First-principles data

| formula | space group | case | functional | remark | result | measured |
|---|---|---|---|---|---|---|
| CaAgScTe3 | P2_1/m | - | r2SCAN+rVV10 | - | b-axis hole mass mh,b 0.16 m_0; hole effective mass at 7° from the normal to the bc plane 0.93 m_0; hole band mass in a direction inclined at 7° to [001] 1.6 m_0 | - |
| Mg5HgO6 | P-6m2 | - | r2SCAN | doubtful: the gap is so narrow that the bands may be inverted | hole effective mass (harmonic mean over directions) 0.329 m_0 | - |
| Ca2CN2O | R-3m | - | MACE-MPA-0 (machine-learned potential) | - | E_f -1.62 eV per atom | - |
| Ti2AlN | P6_3/mmc | - | PBEsol | - | room-temperature resistivity 18.0 uOhm cm | resistivity = 34.3 μΩ cm (211 MAX phase, 300 K, sample b, residual resistivity ratio 2.8) |
| tau-MnAl | P4/mmm | -2.4% biaxial strain in the (110) plane | rev-vdW-DF2 | - | wavenumber of the lowest-lying optical phonon at the Brillouin zone centre (negative if imaginary) 280.3 cm-1 | - |
| HfTa3O6 | R-3 | temperature: 300 | Boltzmann equation in r2SCAN | - | average lattice thermal conductivity at room temperature from the Boltzmann transport equation with r2SCAN 12.83 W/m-K; smallest principal value of the lattice thermal conductivity tensor at room temperature from the Boltzmann transport equation with r²SCAN 12.16 W/m-K; highest-to-lowest directional ratio of lattice thermal conductivity κl at room temperature obtained by solving the BTE with r2SCAN force constants 1.16; mean ratio of phonon line width to phonon frequency at room temperature (DFT-BTE, r2SCAN) 0.91 %; coherence fraction κC/(κP + κC) at room temperature from r2SCAN BTE calculations 1.47 % | - |
| Mg2Cd2BeTe5 | R3m | - | PBEsol | - | bulk modulus B0 41 GPa | - |
| ordered Mg0.75Cd0.25S0.25Te0.75 | R3m | - | B3LYP | without LO-TO splitting | highest-frequency Γ mode without LO–TO splitting 282 cm-1 | - |
| ScPO4·2H2O | P21/c | - | r2SCAN | - | EFG tensor eigenvalue Vzz for Sc 0.93 ×10²¹ V/m²; EFG asymmetry (Sc) 0.88; magnitude of CQ(Sc) 4.96 MHz; highest-frequency Sc NQR line 0.975 MHz; EFG tensor eigenvalue Vzz for P 0.31 ×10²¹ V/m²; EFG asymmetry (P) 0.74 | - |
| CeNp2Zr3N6 | C2/m | - | r2SCAN | - | Np-site μ_spin magnitude (incl. SOC) 2.74 Bohr magnetons | - |
| ordered Sn0.5Ge0.5 | P-3m1 | - | PBEsol | - | theoretical energy gap 0.00 eV | - |
| Na4(AsO4)(OH) | Pnma | (100) surface, atoms: as cut | r2SCAN+rVV10 | - | surface semilocal IP 7.62 eV; surface semilocal EA 3.31 eV | - |
| Sn4As6P | Cc | Mössbauer hyperfine parameters of 119Sn | r2SCAN+rVV10 | - | average isomer shift relative to CaSnO3 or SnO2 2.39 mm/s | - |
| K2NiF4-type Ca2GeO4 | - | - | r2SCAN | - | ⟨q_Bader⟩(Ca) 1.59 e; ⟨q_Bader⟩(Ge) 2.57 e; ⟨q_Bader⟩(O) -1.44 e | - |
| ordered SiZr0.5Ti0.5O4 | Imm2 | - | HSE06 | - | theoretical min. direct gap 3.710 eV | - |
| BaBi2O5 | Cmcm | p-type conduction | HSE06+SOC | - | maximum power factor per unit relaxation time (PF/τ) at room temperature 11 ×10¹⁰ W/(m K² s); maximum power factor per unit relaxation time (PF/τ) at 600 K 27 ×10¹⁰ W/(m K² s); maximum power factor per unit relaxation time (PF/τ) at 900 K 40 ×10¹⁰ W/(m K² s) | - |
| YP5O14 | C2/c | - | r2SCAN | - | rigidity modulus 37.5 GPa; E 93.5 GPa; Poisson coefficient 0.25; ρ 3.02 g/cm³; B 60.5 GPa; universal anisotropy index A^U 0.43 | - |
| C4H13N3NiO6V2 | P-1 | - | r2SCAN+rVV10 | - | bulk modulus B0 19 GPa | - |
| CaPdAu | C2/m | Cd-on-Au substitution, on 1 of 12 sublattice sites | r2SCAN | - | mean density of states in a window of roughly ±0.4 eV centred on EF 0.345 states/eV per atom | - |
| Ca5Y7Al16Cr2Si2O48 | P1 | - | HSE06 | - | magnitude of the largest Cr magnetic moment within atomic spheres 1.66 Bohr magnetons | - |
| Na5ErMo4O16 | I4_1/a | - | r2SCAN shifted to the HSE06 gap | - | static refractive index n(0) 1.91; optical permittivity ε_opt 3.63; index of refraction n for 589 nm light 1.95; double refraction at long wavelengths 0.002; birefringence at 589 nm 0.003; Abbe no. 30 | - |
| BaAgSb | P6_3/mmc | (0001) slab, top layer half a layer of Ba, then AgSb, from the bulk band edges | r2SCAN+rVV10 | The ionisation energy lies outside the usual range, so it may be wrong | surface ionisation energy 1.21 eV | - |
| PuMnGe | P63/mmc | - | r2SCAN | - | 400–700 nm absorption cross section per volume of a sphere in water in the small-particle limit 13 μm²/μm³; 700–1350 nm absorption cross section per volume of a sphere in water in the small-particle limit 3.9 μm²/μm³ | - |
| Rb2MnHf2Se6 | C2/m | - | r2SCAN+rVV10 | - | EFG tensor eigenvalue Vzz for Rb -6.10 ×10²¹ V/m²; EFG asymmetry (Rb) 0.09; magnitude of CQ(Rb) 19.7 MHz; highest-frequency Rb NQR line 9.86 MHz; EFG tensor eigenvalue Vzz for Mn 0.37 ×10²¹ V/m²; EFG asymmetry (Mn) 0.17 | - |
| Y3PdAl5 | P-62m | - | r2SCAN | - | imaginary part of the interband dielectric function at 3 eV 12; imaginary part of the interband dielectric function at 5 eV 7.8 | - |
| FeNbTe2 | P2_1/c | - | r2SCAN+rVV10 | - | ρ 7.05 g/cm³; formation energy with respect to competing phases 50 meV per atom; cohesive energy Ec 4.54 eV per atom; density of states at the Fermi energy 0.27 per eV per atom | - |
| BaMnZnF6 | P312 | - | LDA+U | - | net magnetic moment μ 0.56 μB per atom | - |
| TlYCrBr6 | C2 | - | r2SCAN+U+rVV10 | - | effective density of states at the valence band edge at room temperature 3.1e+20 per cm³; separation of the two highest valence bands in the VBM spin channel 0.81 eV; E_VBM − E_VBM(opposite spin) 1.12 eV | - |
| Fe3Ge | Pm-3m | Fe migration by the interstitial mechanism, path: the easiest | r2SCAN on a learned potential's paths | - | migration energy barrier 0.40 eV | - |
| YRhAs | Pnma | - | r2SCAN | - | electron occupation of the 4p subshell per arsenic atom 3.7; DOS-weighted average of E − EF over occupied As 4p states -4.04 eV | - |
| Ti5SnSb2 | I4/mcm | - | r2SCAN | - | C11 221 GPa; C12 111 GPa; C13 61.1 GPa; C33 205 GPa; C44 40.2 GPa; C66 81.0 GPa | - |
| LiLaSn2O6 | R3 | - | SevenNet-0+D3(BJ) (machine-learned potential) | - | bulk modulus B0 130 GPa | - |